Simulation summary

Compound & Space group & Method & Result \\
\hline
tetragonal PdSe & P4$_2$/mmc, no. 131 & MACE-MPA-0 (machine-learned potential) & volume of the unit cell (Z = 2) 90.12 Å³ \\
orthorhombic Na$_2$ErWO$_4$(PO$_4$) & Ibca, no. 73 & r2SCAN & unit-cell volume 1473 Å³; number of atoms in the cell 104 \\
TlVF8 & Amm2 & PBEsol & cell volume 270.5 Å³; number of atoms in the cell 20 \\
orthorhombic La$_2$Co$_2$SnC & Immm, no. 71 & r2SCAN & unit cell volume 243.0 Å³; number of formula units Z 2 \\
trigonal HfPt$_2$S$_6$ & P-31m, no. 162 & rev-vdW-DF2 & cell volume V 187.1 Å³; number of formula units Z 1 \\
rhombohedral CsK$_3$Ta$_3$BiO$_{12}$ & R-3m, no. 166 & r2SCAN & unit cell volume (hexagonal axes) 806.5 Å³; number of atoms in the cell 60 \\
trigonal Nb$_4$CSb$_2$P & P-3m1, no. 164 & PBEsol & cell volume V (Z = 1) 135.8 Å³; volume per atom 16.98 Å³ \\
SrPdO2 & P4/mmm & r2SCAN & volume of the conventional unit cell 56.36 Å³; number of formula units Z 1 \\
orthorhombic ScB$_2$C$_2$ & Pbcn, no. 60 & r2SCAN & volume of the unit cell 197.2 Å³; number of formula units Z 4 \\
tetragonal ScTi$_2$O$_4$ & I4/mmm, no. 139 & r2SCAN & volume of the conventional unit cell (Z = 2) 147.4 Å³ \\
orthorhombic ScSbN & Pmma, no. 51 & r2SCAN+rVV10 & cell volume 1402 Å³; number of atoms in the cell 78; volume per atom 17.97 Å³ \\
orthorhombic TlTaSe$_3$ & Pnma, no. 62 & PBEsol & unit-cell volume (Z = 4) 499.6 Å³; volume per atom 24.98 Å³ \\
Ga5NP3As & Cm & PBE & volume of the unit cell (20 atoms) 385.7 Å³; volume per atom 19.29 Å³ \\
orthorhombic HfTi$_3$O$_8$ & C222, no. 21 & PBEsol & cell volume 288.0 Å³; number of atoms in the cell 24 \\
hexagonal Ta$_2$V$_3$Si & P6$_3$/mmc, no. 194 & PBE & cell volume (Z = 2) 177.2 Å³ \\
double perovskite Sr$_2$CaWO$_6$ & P2$_1$/c, no. 14 & optB88-vdW & conventional cell volume (20 atoms) 279.4 Å³; volume per atom 13.97 Å³ \\
BaMnF4 & I41/amd & r2SCAN+U & volume of the unit cell 480.5 Å³; number of atoms in the cell 24 \\
Cu2ReBr6 & Pnn2 & r2SCAN+rVV10 & unit-cell volume (18 atoms) 459.4 Å³ \\
cubic Ti$_3$SiO & Pm-3m, no. 221 & r2SCAN & cell volume V 66.75 Å³; number of formula units Z 1 \\
tetragonal Ca$_2$CdNSb & P4/mmm, no. 123 & PET-MAD-S 1.6 (machine-learned potential) & unit-cell volume 107.3 Å³; number of formula units Z 1; volume per atom 21.45 Å³ \\
TiNb2Si2C5 & P3m1 & PBEsol & cell volume V 122.3 Å³; number of formula units Z 1; volume per atom 12.23 Å³ \\
cubic KCdF3 & Pm-3m & PBEsol & unit cell volume (Z = 1) 85.01 Å³; volume per atom 17.00 Å³ \\
hexagonal YRh$_6$Ge$_4$ & P-6m2, no. 187 & r2SCAN & unit cell volume 169.0 Å³; number of formula units Z 1; volume per atom 15.36 Å³ \\
BaSn2 & R-3m & r2SCAN & volume of the unit cell (hexagonal axes) 342.7 Å³; number of formula units Z 3 \\